Computed values

Calculations on La2Ni2Au in Cmmm, #65 with r2SCAN yield a net magnetic moment of 0.00 μB/formula unit.